Calculated properties

Task: estimate the r2SCAN, with a whole hole result for Ge$_{3}$Ti$_{4}$V (space group P$\bar{3}$1m) (element: V, hole: whole) (remark: may be 1 to 2 eV off in a magnet with no gap).
Answer: first inflection point of the V K-edge with a full core hole 5468.0 eV, V K-edge first-peak energy with a full core hole 5477.3 eV and position of the most intense feature in the vanadium K-edge spectrum calculated with a full 1s hole 5477.3 eV